Calculations on LaSc2MgCu4 (space group R-3m) with DFT (r2SCAN) yield an electrons per atom (filled shells, La 5d) of 2.5, a band centre from the Fermi level (filled shells, La 5d) of -1.65 eV, an electrons per atom (filled shells, La 4f) of 0.1, a band centre from the Fermi level (filled shells, La 4f) of -1.56 eV, an electrons per atom (filled shells, Sc 3d) of 2.0 and a band centre from the Fermi level (filled shells, Sc 3d) of -1.72 eV. Calculations on Ca₃Ge₃Mo₂O₁₂ (space group Ia3̄d) with r2SCAN+U yield an electrons per atom (filled shells, Ge 4s) of 0.5, a band centre from the valence band top (filled shells, Ge 4s) of -8.39 eV, an electrons per atom (filled shells, Ge 4p) of 1.0, a band centre from the valence band top (filled shells, Ge 4p) of -5.52 eV, an electrons per atom (filled shells, Mo 4d) of 4.1 and a band centre from the valence band top (filled shells, Mo 4d) of -2.62 eV. With DFT (r2SCAN), we obtain for the Ag-Zn-Ga-Sn compound Ag₇ZnGa₂Sn₂ (space group Cmmm) an electrons per atom (filled shells, Ag 4d) of 9.8, a band centre from the Fermi level (filled shells, Ag 4d) of -5.01 eV, an electrons per atom (filled shells, Zn 3d) of 10, a band centre from the Fermi level (filled shells, Zn 3d) of -7.62 eV, an electrons per atom (filled shells, Ga 4s) of 1.4 and a band centre from the Fermi level (filled shells, Ga 4s) of -5.97 eV. With DFT (r2SCAN), we obtain for VNi15Cu4 (space group P4/mmm) an electrons per atom (filled shells, V 3d) of 3.9, a band centre from the Fermi level (filled shells, V 3d) of -2.81 eV, an electrons per atom (filled shells, Ni 3d) of 8.8, a band centre from the Fermi level (filled shells, Ni 3d) of -2.04 eV, an electrons per atom (filled shells, Cu 3d) of 9.7 and a band centre from the Fermi level (filled shells, Cu 3d) of -3.05 eV. With r2SCAN+rVV10, we obtain for Rb₂Sc₂PaSe₆ (rubidium scandium protactinium selenide) (space group C2/m) an electrons per atom (filled shells, Rb 4p) of 6.0, a band centre from the valence band top (filled shells, Rb 4p) of -12.14 eV, an electrons per atom (filled shells, Sc 3d) of 1.6, an electrons per atom (filled shells, Pa 6d) of 2.4, an electrons per atom (filled shells, Pa 5f) of 1.8 and a band centre from the valence band top (filled shells, Pa 5f) of -1.09 eV. Calculations on NiCo₂AsO₆ (space group R3) with r2SCAN+U yield an electrons per atom (filled shells, As 4p) of 1.1, a band centre from the valence band top (filled shells, As 4p) of -6.24 eV, an electrons per atom (filled shells, O 2p) of 5.1 and a band centre from the valence band top (filled shells, O 2p) of -3.64 eV. With DFT (r2SCAN), we obtain for Pd₂IrTe₂ (palladium iridium telluride) (space group Ibam) an electrons per atom (filled shells, Pd 4d) of 9.3, a band centre from the Fermi level (filled shells, Pd 4d) of -2.96 eV, an electrons per atom (filled shells, Ir 5d) of 8.0, a band centre from the Fermi level (filled shells, Ir 5d) of -3.36 eV, an electrons per atom (filled shells, Te 5s) of 1.8 and a band centre from the Fermi level (filled shells, Te 5s) of -12.55 eV. Calculations on CaRu₂SiAs (space group I4mm) with DFT (r2SCAN) yield an electrons per atom (filled shells, As 4p) of 3.6 and a band centre from the Fermi level (filled shells, As 4p) of -4.43 eV. With DFT (r2SCAN), we obtain for RbGeH₃ (space group P2₁/m) an electrons per atom (filled shells, H 1s) of 1.1 and a band centre from the valence band top (filled shells, H 1s) of -4.13 eV. Calculations on Ca₂Al₃Ge (calcium aluminum germanide) (space group Pmm2) with DFT (r2SCAN) yield an electrons per atom (filled shells, Al 3p) of 2.7, a band centre from the Fermi level (filled shells, Al 3p) of -2.45 eV, an electrons per atom (filled shells, Ge 4s) of 1.3, a band centre from the Fermi level (filled shells, Ge 4s) of -9.17 eV, an electrons per atom (filled shells, Ge 4p) of 3.5 and a band centre from the Fermi level (filled shells, Ge 4p) of -2.81 eV. With r2SCAN+rVV10, we obtain for Rb₃NbBr₆ (rubidium niobium bromide) (space group P2₁/c) an electrons per atom (filled shells, Rb 4p) of 6.0, a band centre from the valence band top (filled shells, Rb 4p) of -11.23 eV, an electrons per atom (filled shells, Nb 4d) of 3.7, an electrons per atom (filled shells, Br 4p) of 5.6 and a band centre from the valence band top (filled shells, Br 4p) of -3.29 eV. Calculations on C4H2CoN2O5S (space group P21) with r2SCAN+rVV10 yield an electrons per atom (filled shells, N 2p) of 3.4, a band centre from the valence band top (filled shells, N 2p) of -5.55 eV, an electrons per atom (filled shells, H 1s) of 0.4, a band centre from the valence band top (filled shells, H 1s) of -8.60 eV, an electrons per atom (filled shells, S 3p) of 2.9 and a band centre from the valence band top (filled shells, S 3p) of -4.88 eV. Calculations on the Sc-Ag-Ga compound Sc₆AgGa₅ (space group Cmmm) with DFT (r2SCAN) yield an electrons per atom (filled shells, Sc 3d) of 1.9, a band centre from the Fermi level (filled shells, Sc 3d) of -1.90 eV, an electrons per atom (filled shells, Ag 4d) of 9.7, a band centre from the Fermi level (filled shells, Ag 4d) of -5.37 eV, an electrons per atom (filled shells, Ga 4s) of 1.2 and a band centre from the Fermi level (filled shells, Ga 4s) of -6.66 eV. Calculations on Ag2NiVSe4 (space group P-42m) with r2SCAN+rVV10 yield an electrons per atom (filled shells, Se 4p) of 4.6 and a band centre from the valence band top (filled shells, Se 4p) of -3.65 eV. With DFT (r2SCAN), we obtain for Ba₂Pa₂O₇ (barium protactinium oxide) (space group Imma) an electrons per atom (filled shells, Ba 5p) of 5.9, a band centre from the valence band top (filled shells, Ba 5p) of -10.74 eV, an electrons per atom (filled shells, Pa 6d) of 1.6, a band centre from the valence band top (filled shells, Pa 6d) of -2.89 eV, an electrons per atom (filled shells, Pa 5f) of 1.5 and a band centre from the valence band top (filled shells, Pa 5f) of -1.62 eV. With DFT (r2SCAN), we obtain for YSc2Al9 (space group P4/mmm) an electrons per atom (filled shells, Y 4d) of 2.8, a band centre from the Fermi level (filled shells, Y 4d) of -2.54 eV, an electrons per atom (filled shells, Sc 3d) of 2.2, a band centre from the Fermi level (filled shells, Sc 3d) of -2.10 eV, an electrons per atom (filled shells, Al 3p) of 2.1 and a band centre from the Fermi level (filled shells, Al 3p) of -3.51 eV. With DFT (r2SCAN), we obtain for AcPdSi₃ (actinium palladium silicide) (space group I4mm) an electrons per atom (filled shells, Ac 6d) of 2.3, a band centre from the Fermi level (filled shells, Ac 6d) of -3.84 eV, an electrons per atom (filled shells, Ac 5f) of 0.6, a band centre from the Fermi level (filled shells, Ac 5f) of -3.57 eV, an electrons per atom (filled shells, Pd 4d) of 9.2 and a band centre from the Fermi level (filled shells, Pd 4d) of -4.29 eV. With DFT (r2SCAN), we obtain for CeHfGe₂O₈ (space group I4̄m2) an electrons per atom (filled shells, Ce 5d) of 1.4, a band centre from the valence band top (filled shells, Ce 5d) of -2.86 eV, an electrons per atom (filled shells, Ce 4f) of 0.8, a band centre from the valence band top (filled shells, Ce 4f) of -1.36 eV, an electrons per atom (filled shells, Hf 5d) of 1.6 and a band centre from the valence band top (filled shells, Hf 5d) of -3.03 eV. With DFT (r2SCAN), we obtain for EuNi2Si2N (space group I4/mmm) an electrons per atom (filled shells, Eu 5d) of 1.6, a band centre from the Fermi level (filled shells, Eu 5d) of -3.63 eV, an electrons per atom (filled shells, Eu 4f) of 6.8, a band centre from the Fermi level (filled shells, Eu 4f) of -0.52 eV, an electrons per atom (filled shells, Ni 3d) of 8.9 and a band centre from the Fermi level (filled shells, Ni 3d) of -2.59 eV. With DFT (r2SCAN), we obtain for Eu₆TeO₁₂ (space group R3̄) an electrons per atom (filled shells, Eu 5d) of 1.1, a band centre from the valence band top (filled shells, Eu 5d) of -3.09 eV, an electrons per atom (filled shells, Eu 4f) of 6.2, a band centre from the valence band top (filled shells, Eu 4f) of -0.98 eV, an electrons per atom (filled shells, Te 5s) of 0.7 and a band centre from the valence band top (filled shells, Te 5s) of -9.88 eV. With r2SCAN+rVV10, we obtain for the Ca-Cu-Zn compound Ca₂CuZn (space group R3m) an electrons per atom (filled shells, Cu 3d) of 9.9, a band centre from the Fermi level (filled shells, Cu 3d) of -3.20 eV, an electrons per atom (filled shells, Zn 3d) of 10 and a band centre from the Fermi level (filled shells, Zn 3d) of -7.48 eV. With r2SCAN+rVV10, we obtain for Ba₂Sr₄Bi₃F₂ (barium strontium bismuth fluoride) (space group I4/mmm) an electrons per atom (filled shells, Ba 5p) of 6.0, a band centre from the Fermi level (filled shells, Ba 5p) of -14.95 eV, an electrons per atom (filled shells, Bi 6s) of 1.8, a band centre from the Fermi level (filled shells, Bi 6s) of -11.20 eV, an electrons per atom (filled shells, Bi 6p) of 4.9 and a band centre from the Fermi level (filled shells, Bi 6p) of -2.69 eV. With DFT (r2SCAN), we obtain for RhGa12Al6 (space group P-1) an electrons per atom (filled shells, Rh 4d) of 8.5, a band centre from the Fermi level (filled shells, Rh 4d) of -3.62 eV, an electrons per atom (filled shells, Ga 4s) of 1.1, a band centre from the Fermi level (filled shells, Ga 4s) of -5.92 eV, an electrons per atom (filled shells, Ga 4p) of 1.9 and a band centre from the Fermi level (filled shells, Ga 4p) of -4.06 eV. Calculations on Sr2PdIn2Sn4 (space group I4/mmm) with DFT (r2SCAN) yield an electrons per atom (filled shells, Pd 4d) of 9.3, a band centre from the Fermi level (filled shells, Pd 4d) of -3.54 eV, an electrons per atom (filled shells, In 5s) of 1.4, a band centre from the Fermi level (filled shells, In 5s) of -5.30 eV, an electrons per atom (filled shells, In 5p) of 2.1 and a band centre from the Fermi level (filled shells, In 5p) of -3.23 eV.